Computed values

HSE06 hybrid DFT gives Sb incorporated on the Sn sublattice ($\mathrm{Sb_{Sn}}$) in SnTe$_3$O$_8$ (space group Ia-3) a trap level E$_t$ − E$_v$ (+1/-1) of 3.49 eV and a trap depth E$_c$ − E$_t$ (+1/-1) of 1.16 eV. HSE06 hybrid DFT gives H at an interstitial site ($\mathrm{H_{i}}$) in Ca$_5$Ge$_3$O$_{11}$ (space group P-1) a trap level E$_t$ − E$_v$ (+1/-1) of 3.69 eV and a trap depth E$_c$ − E$_t$ (+1/-1) of 1.50 eV. HSE06 hybrid DFT predicts that a vacant Al site ($\mathrm{Va_{Al}}$) in Sr$_2$YAlTe$_5$ (space group Cmc2$_1$) (remark: further charges may be stable) has a trap level E$_t$ − E$_v$ (+2/+1) of 0.01 eV, a trap depth E$_c$ − E$_t$ (+2/+1) of 1.75 eV, a trap level E$_t$ − E$_v$ (+1/-1) of 0.62 eV, a trap depth E$_c$ − E$_t$ (+1/-1) of 1.14 eV, a trap level E$_t$ − E$_v$ (-1/-3) of 1.21 eV and a trap depth E$_c$ − E$_t$ (-1/-3) of 0.56 eV. r²SCAN with HSE06 band edges predicts that F incorporated on the O sublattice ($\mathrm{F_{O}}$) in hafnium oxysulfide (space group P2$_1$3) (remark: further charges may be stable) has a trap level E$_t$ − E$_v$ (+1/0) of 3.96 eV and a trap depth E$_c$ − E$_t$ (+1/0) of 0.05 eV. r²SCAN with HSE06 band edges gives Si on Mg's site in Ca4MgSi2N6 (space group Fddd) (remark: further charges may be stable) a trap level E$_t$ − E$_v$ (+2/0) of 2.39 eV, a trap depth E$_c$ − E$_t$ (+2/0) of 1.26 eV, a trap level E$_t$ − E$_v$ (0/-1) of 2.95 eV, a trap depth E$_c$ − E$_t$ (0/-1) of 0.69 eV, a trap level E$_t$ − E$_v$ (-1/-2) of 3.31 eV and a trap depth E$_c$ − E$_t$ (-1/-2) of 0.33 eV. HSE06 hybrid DFT gives Cl on S's site in BaPd2S4 (space group P21/m) (site 2e at 0.8 0.25 0.51) a trap level E$_t$ − E$_v$ (+1/0) of 0.59 eV, a trap depth E$_c$ − E$_t$ (+1/0) of 1.20 eV, a trap level E$_t$ − E$_v$ (0/-1) of 1.17 eV and a trap depth E$_c$ − E$_t$ (0/-1) of 0.61 eV. r²SCAN with HSE06 band edges predicts that a vacant Te site ($\mathrm{Va_{Te}}$) in tellurium pentoxide (space group P2$_1$) (site 2a at 0.14 0 0.38) (remark: further charges may be stable) has a trap level E$_t$ − E$_v$ (+2/+1) of 1.50 eV, a trap depth E$_c$ − E$_t$ (+2/+1) of 1.67 eV, a trap level E$_t$ − E$_v$ (+1/0) of 1.72 eV, a trap depth E$_c$ − E$_t$ (+1/0) of 1.45 eV, a trap level E$_t$ − E$_v$ (0/-2) of 2.08 eV and a trap depth E$_c$ − E$_t$ (0/-2) of 1.08 eV. HSE06 hybrid DFT gives In incorporated on the Zn sublattice ($\mathrm{In_{Zn}}$) in ZnAlON (space group Pmc2$_1$) a trap level E$_t$ − E$_v$ (+1/0) of 3.40 eV and a trap depth E$_c$ − E$_t$ (+1/0) of 0.05 eV. HSE06 hybrid DFT predicts that a substitutional Cu impurity ($\mathrm{Cu_{C}}$) in carbon (space group Fd-3m) has a trap level E$_t$ − E$_v$ (+2/+1) of 0.03 eV, a trap depth E$_c$ − E$_t$ (+2/+1) of 5.28 eV, a trap level E$_t$ − E$_v$ (+1/0) of 1.25 eV, a trap depth E$_c$ − E$_t$ (+1/0) of 4.05 eV, a trap level E$_t$ − E$_v$ (0/-1) of 2.36 eV and a trap depth E$_c$ − E$_t$ (0/-1) of 2.94 eV. HSE06 hybrid DFT gives Sn incorporated on the Ga site ($\mathrm{Sn_{Ga}}$) in glassy GaO (atomic ratio Ga:O = 40:60) (mean over sites) (remark: this method failed its lab check; a learned potential made the glass; often metastable) a trap level E$_t$ − E$_v$ (+1/0) of 3.82 eV and a trap depth E$_c$ − E$_t$ (+1/0) of -0.09 eV. r²SCAN with HSE06 band edges gives a vacant Cd site ($\mathrm{Va_{Cd}}$) in Cu$_2$CdGeSe$_3$S (space group Cm) a trap level E$_t$ − E$_v$ (0/-1) of 0.04 eV, a trap depth E$_c$ − E$_t$ (0/-1) of 0.98 eV, a trap level E$_t$ − E$_v$ (-1/-2) of 0.17 eV and a trap depth E$_c$ − E$_t$ (-1/-2) of 0.85 eV. HSE06 hybrid DFT predicts that N incorporated on the O sublattice paired with Zr incorporated on the La sublattice ($\mathrm{N_{O}}$–$\mathrm{Zr_{La}}$) in A-type lanthanum(III) oxide has a trap level E$_t$ − E$_v$ (+3/0) of 2.07 eV, a trap depth E$_c$ − E$_t$ (+3/0) of 3.24 eV, a trap level E$_t$ − E$_v$ (0/-2) of 4.91 eV and a trap depth E$_c$ − E$_t$ (0/-2) of 0.39 eV. DD-RSH-CAM gives N vacancy in Ca4SiN4 (space group P21/c) (site 4e at 0.4 0.53 0.6) (remark: further charges may be stable) a trap level E$_t$ − E$_v$ (+3/+2) of 0.63 eV, a trap depth E$_c$ − E$_t$ (+3/+2) of 2.29 eV, a trap level E$_t$ − E$_v$ (+2/+1) of 1.48 eV and a trap depth E$_c$ − E$_t$ (+2/+1) of 1.45 eV. r²SCAN+rVV10 with HSE06 band edges gives interstitial Sm in Na3SmBr6 (space group R-3) (remark: 4f levels left out) a trap level E$_t$ − E$_v$ (0/-1) of 5.26 eV and a trap depth E$_c$ − E$_t$ (0/-1) of 0.33 eV. PBE0 gives a vacant Si site ($\mathrm{Va_{Si}}$) in β-trisilicon tetranitride (remark: v_Si can rearrange into a lower defect) a trap level E$_t$ − E$_v$ (0/-1) of 1.60 eV, a trap level E$_t$ − E$_v$ (-1/-2) of 2.08 eV and a trap level E$_t$ − E$_v$ (-2/-3) of 3.43 eV. HSE06 hybrid DFT predicts that Cl incorporated on the O sublattice ($\mathrm{Cl_{O}}$) in ZrOTe (space group P4/nmm) (remark: further charges may be stable) has a trap level E$_t$ − E$_v$ (+1/0) of 1.25 eV and a trap depth E$_c$ − E$_t$ (+1/0) of 0.04 eV.